DFT results

Calculations on MgPb2Sn2Se5 (R3m, #160) (using the MgCd2Sn2Se5 cell parameters) with PET-OMat-S (machine-learned potential) yield a lowest optical phonon at the zone centre (negative if imaginary) of 42.38 cm⁻¹.
With PET-OMat-S (machine-learned potential), we obtain for La2RuPd (P4/mmm, #123) a lowest optical phonon at the zone centre (negative if imaginary) of 48.39 cm⁻¹.
Calculations on La2O3 (Pnma, #62) with DFT (PBEsol) yield a lowest optical phonon at the zone centre (negative if imaginary) of 40.56 cm⁻¹, a mean electronic relative permittivity of 5.186 and a long-wavelength refractive index (mean over directions) of 2.277. Experimentally, La2O3 (P-3m1) has an electronic permittivity of 4 (from refractive index squared) and a refractive index of 1.89 (at 2000 nm).
With DFT (LDA), we obtain for IrB (P-6m2) a lowest optical phonon at the zone centre (negative if imaginary) of 432.6 cm⁻¹.